{"compound": "Ca₂Cr(PO₄)₂·2H₂O", "space_group": "P1̄, #2", "method": "hybrid DFT (HSE06)", "highest Cr on-site moment magnitude within atom-centered spheres [μB]": 3.14}
{"compound": "Rb3HfS3", "space_group": "C2/m", "method": "r²SCAN+rVV10", "distance to the convex hull [meV atom⁻¹]": 56, "E_coh [eV/atom]": 4.13, "mass per unit volume [g cm⁻³]": 3.85, "formation energy with SOC [eV/atom]": -1.496}
{"compound": "BiSeBr", "space_group": "P6₃mc, #186", "method": "r²SCAN+rVV10", "distance to the convex hull [meV atom⁻¹]": 7, "E_coh [eV/atom]": 2.87, "mass per unit volume [g cm⁻³]": 6.44, "formation energy with SOC [eV/atom]": -0.532, "measured": "BiSeBr (Pnma): density 6.94 g/cm³ (298 K, X-ray)"}
{"compound": "Mg₂CoAg", "space_group": "P4/mmm, #123", "method": "DFT (r2SCAN)", "calculated energy gap [eV]": 0.00}
{"compound": "tetragonal spinel LiZnNbO4", "space_group": "P4322", "method": "revPBE+D3", "E_f [eV/atom]": -2.17}
{"compound": "Ca2Al", "space_group": "I4/mmm", "method": "DFT (r2SCAN)", "distance to the convex hull [meV atom⁻¹]": 55, "E_coh [eV/atom]": 2.74, "mass per unit volume [g cm⁻³]": 1.90}
{"compound": "BaCu", "space_group": "R3̄m, #166", "method": "r²SCAN+rVV10", "electron occupation of the 5p subshell per barium atom": 6.0, "centroid of the occupied Ba 5p PDOS (EF = 0) [eV]": -14.26, "electron occupation of the 3d subshell per copper atom": 9.9, "centroid of the occupied Cu 3d PDOS (EF = 0) [eV]": -3.01}
{"compound": "Sc₂AgZn", "space_group": "Fm3̄m, #225", "method": "DFT (r2SCAN)", "real relative permittivity (n² − k²) at 633 nm": -0.11, "imaginary permittivity ε″ at 633 nm": 11}
{"compound": "Ti₂IrPt", "space_group": "P4/mmm, #123", "method": "DFT (r2SCAN)", "EFG Vzz (Ti) [×10²¹ V/m²]": -0.40, "Ti-site field-gradient asymmetry parameter": 0.04, "magnitude of the Ti quadrupole coupling constant [MHz]": 2.39, "highest NQR transition frequency for Ti [MHz]": 0.513}
{"compound": "AlPO₄", "space_group": "I4̄, #82", "system": "absolute temperature 300 K", "method": "DFT (r2SCAN)", "third-order anharmonic force in classically sampled thermal configurations as a percent of the harmonic force": 13}
{"compound": "InP/In₀.₅₆₂₅Al₀.₁₈₇₅Ga₀.₂₅As heterojunction, (001) orientation, at the in-plane lattice constant of InP", "method": "HSE06 with spin–orbit coupling", "conduction band offset (In₀.₅₆₂₅Al₀.₁₈₇₅Ga₀.₂₅As relative to InP) [eV]": -0.151, "valence band offset (InP relative to In₀.₅₆₂₅Al₀.₁₈₇₅Ga₀.₂₅As) [eV]": -0.351, "calculated bandgap of InP [eV]": 1.384, "calculated bandgap of In₀.₅₆₂₅Al₀.₁₈₇₅Ga₀.₂₅As [eV]": 0.882}
{"compound": "ScRuP", "space_group": "P6̄2m, #189", "system": "free carriers (electrons)", "method": "r²SCAN with spin–orbit coupling", "remark": "The undoped crystal's own electrons and holes change the coefficient by 10 μV/K or more up to 10²¹ per cm³ at 300 K, up to 10²¹ at 600 K and up to 10²¹ at 900 K, and the second set's often at heavier doping and lower temperature too. Those values, of which some even have their sign reversed, hang on the overlap, and on giving electrons and holes the same relaxation time. r2SCAN can close a real gap. HSE06 gives these bands no gap", "(S²σ/τ)_max at T = 300 K [×10¹⁰ W/(m K² s)]": 0.016, "(S²σ/τ)_max at T = 600 K [×10¹⁰ W/(m K² s)]": 0.048, "(S²σ/τ)_max at T = 900 K [×10¹⁰ W/(m K² s)]": 0.024}
{"compound": "Li₃AsSe₃S", "space_group": "Cm, #8", "method": "rev-vdW-DF2", "lowest Γ-point phonon frequency excluding acoustic modes (imaginary reported as negative) [cm^-1]": 49.63}
{"compound": "ZrTi₂AuO", "space_group": "P4/mmm, #123", "method": "DFT (r2SCAN)", "absolute value of the spin moment μS at the Ti site (SOC included) [μB]": 0.77}
{"compound": "ZrTi3Pb2O4", "space_group": "Amm2", "method": "DFT (r2SCAN)", "mean atomic volume [A^3/atom]": 15.4}
{"compound": "Bi₂Te₃/InSe van der Waals heterostructure", "method": "r²SCAN+rVV10", "interlayer binding energy [meV Å⁻²]": 12.47, "interlayer spacing [Å]": 3.574}
{"compound": "spinel NiFe₂S₄", "method": "DFT (r2SCAN)", "remark": "metallic, and in good metals electrons carry most of the heat", "K/μ": 1.89, "P-wave velocity VP [km s⁻¹]": 6.22, "transverse elastic wave velocity vt [km s⁻¹]": 3.47, "average acoustic velocity [km s⁻¹]": 3.86, "Debye temp. [K]": 467, "κ_min [W/m·K]": 1.2}
{"compound": "Fe5Al8", "space_group": "I-43m", "system": "Pt substituting for Fe (12-fold site), 1 in 10", "method": "DFT (r2SCAN)", "a-axis lattice constant [Å]": 8.829, "average distance from the dopant site to its 12 nearest neighbors [Å]": 2.676, "volume change per atom [%]": 1.827}
{"compound": "VSb₃S₆", "space_group": "P2₁/m, #11", "method": "r²SCAN+rVV10", "E_f [eV/atom]": -0.53}
{"compound": "YMnCo", "space_group": "Imma, #74", "method": "r²SCAN with spin–orbit coupling", "magnetocrystalline anisotropy constant [MJ/m³]": 1.03, "hardness parameter κ": 1.26, "BH_max limit [kJ/m³]": 164, "magnetization due to electron spin [T]": 0.91}
{"compound": "K2NaMnBr5", "space_group": "Cmc21", "method": "r²SCAN+U+rVV10 shifted to the HSE06 gap", "direct absorption onset at α = 1 μm⁻¹ [eV]": 4.99, "calculated absorption onset relative to the band gap [eV]": 0.22, "direct absorption onset at α = 10 μm⁻¹ [eV]": 5.39, "direct absorption coefficient at 589 nm [per μm]": 0.00, "ideal solar cell efficiency η (thickness L = 0.5 μm, direct absorption) [%]": 0.0}
{"compound": "Cu3Au-type HfIr₃", "method": "DFT (r2SCAN)", "lowest Γ-point phonon frequency excluding acoustic modes (imaginary reported as negative) [cm^-1]": 131.7}
{"compound": "Ca₂BiPtO₆", "space_group": "P2₁/c, #14", "system": "(010) surface, O termination above O and CaO", "method": "DFT (r2SCAN)", "surface energy γ [J/m²]": 1.08}
{"compound": "Ni₁₂Al₃As", "space_group": "P4/mmm, #123", "method": "DFT (r2SCAN)", "mean atomic volume [A^3/atom]": 11.0}